DFT results

monoclinic ordered Ta0.5Nb0.5Au5 in C2/m by PET-OMat-S (machine-learned potential) → cell volume (24 atoms) 431.8 Å³
orthorhombic Ni2WO4(O2) in Pbcn by r2SCAN+U → volume of the unit cell 391.0 Å³, number of atoms in the cell 36, volume per atom 10.86 Å³
monoclinic Ga2Se5 in C2/m by r2SCAN+rVV10 → unit cell volume 348.2 Å³, number of atoms in the cell 14
TiWAlC in P63mc by PET-MAD-S 1.6 (machine-learned potential) → cell volume 107.0 Å³, number of formula units Z 2
monoclinic KNa3WO5 in C2/m by r2SCAN+rVV10 → unit cell volume 575.6 Å³, number of formula units Z 4, volume per atom 14.39 Å³
Sc4CuSeS2 in P2/m by MACE-MPA-0 (machine-learned potential) → cell volume V (8 atoms) 148.8 Å³, volume per atom 18.61 Å³
Ca4Mn6MoO16 in Fmm2 by PBE+U → unit cell volume (Z = 4) 1732 Å³
Pd8Sn in I4/mmm by GGA-PBEsol → unit cell volume 270.0 Å³, number of atoms in the cell 18, volume per atom 15.00 Å³
hexagonal TaRu3 in P6_3/mmc by DFT-LDA → unit cell volume (Z = 2) 112.8 Å³, volume per atom 14.10 Å³
orthorhombic BeSiAsP in I2_12_12_1 by r²SCAN → cell volume (Z = 4) 284.5 Å³
orthorhombic Mn5PtAs2 in Amm2 by r2SCAN+rVV10 → unit cell volume 249.0 Å³, number of atoms in the cell 16
rhombohedral Sr3Sc4O9 in R-3 by MACE-MPA-0 (machine-learned potential) → unit-cell volume (hexagonal axes) 675.7 Å³, number of formula units Z 3
SnSiGeC3 in Cm by SevenNet-0 (machine-learned potential) → unit cell volume (Z = 6) 470.6 Å³, volume per atom 13.07 Å³
tetragonal NbNi3Pt4 in I4/mmm by r²SCAN → cell volume 221.6 Å³, number of atoms in the cell 16, volume per atom 13.85 Å³
trigonal NaGaSTe in P-3m1 by DFT-LDA → cell volume (8 atoms) 197.0 Å³
A-type cerous oxide by vdW-DF-cx → volume of the conventional unit cell 74.60 Å³, number of atoms in the cell 5, volume per atom 14.92 Å³